Crystal, Space group, Case, Functional, Remark, Result
rhombohedral Tl₂NpTa₃O₁₂, #166, -, r2SCAN shifted to the HSE06 gap+SOC, -, calculated onset above band gap 0.36 eV; onset of direct absorption at 10 per μm 3.87 eV; direct absorption at 589 nm 0.00 per μm; efficiency of an ideal solar cell 0.5 μm thick by direct absorption 9.2 %
CaPt3As, P4/nmm, -, r2SCAN, "metallic, and in good metals electrons carry most of the heat", bulk over shear modulus 2.57; longitudinal sound speed 4.14 km/s; transverse sound speed 2.09 km/s; mean sound speed 2.35 km/s; Debye temperature 264 K; minimum lattice thermal conductivity 0.66 W/(m K)
amorphous Si78Mg22 oxide, -, -, r2SCAN with HSE06's shift, a learned potential made the glass, calculated Tauc gap 6.513 eV; refractive index at 633 nm 1.490
ZrCuSiAs-type LaZnAsO, #129, -, r2SCAN+SOC, "The undoped crystal's own electrons and holes change the coefficient by 10 μV/K or more up to 10¹⁸ per cm³ at 900 K, and the second set's often at heavier doping and lower temperature too. Those values hang on the gap, and on giving electrons and holes the same relaxation time. r2SCAN usually makes a gap too narrow. HSE06 gives these bands a gap of 1.21 eV", "undoped conductivity over relaxation time (a, 600 K) 0.0031 ×10¹⁸ per Ω m s; undoped conductivity over relaxation time (a, 900 K) 0.076 ×10¹⁸ per Ω m s; undoped conductivity over relaxation time (c, 600 K) 0.00043 ×10¹⁸ per Ω m s; undoped conductivity over relaxation time (c, 900 K) 0.0091 ×10¹⁸ per Ω m s"
rhombohedral MgAl₂S₄, #166, -, r2SCAN+rVV10, -, mean on site force constant (Mg) 102 N/m; mean on site force constant (Al) 199 N/m; mean on site force constant (S) 152 N/m
double perovskite La₂ZnPtO₆, -, at 300 kelvin, r2SCAN, -, frequency below which heat is carried in 100 nm grains (50%) 62 cm-1; frequency below which heat is carried in 100 nm grains (90%) 188 cm-1
YMgSi2, I41/amd, -, r2SCAN, -, interband ε2 (0.5 eV) 66; interband ε2 (0.75 eV) 41; interband ε2 (1 eV) 31; interband ε2 (1.25 eV) 29; interband ε2 (1.5 eV) 24; interband ε2 (2 eV) 21
BeAsBr, Cmcm, -, HSE06, -, calculated least direct gap 2.14 eV; calculated band gap with spin-orbit coupling 2.12 eV